cryolite-type Na3NiF6
functional: r²SCAN+U
vibrational entropy S_vib at T = 50 K: 19 J/(mol K)
vibrational entropy S_vib at T = 100 K: 70 J/(mol K)
vibrational entropy S_vib at T = 200 K: 174 J/(mol K)
vibrational entropy S_vib at T = 298 K: 255 J/(mol K)
vibrational entropy S_vib at T = 600 K: 416 J/(mol K)
vibrational entropy S_vib at T = 1000 K: 540 J/(mol K)

CaPtZnAl2 (space group I4mm)
functional: r2SCAN
distance to the convex hull: 69 meV per atom
cohesive energy: 4.00 eV per atom
D(EF): 0.47 per eV per atom
bare linear specific-heat coefficient γb: 5.50 mJ/(mol K²)
crystal density: 6.18 g cm⁻³
heat of formation with spin-orbit effects included: -0.703 eV per atom